| Compound | Symmetry | Case | Theory | MLIP migration barrier of interstitial H along the lowest-energy path [eV] |
|---|---|---|---|---|
| orthorhombic lanthanum yttrium oxide | Pnma | ion: H, by: interstitial, directions: 1 | a learned potential (on structures that it relaxed and DFT didn't) | 0.42 |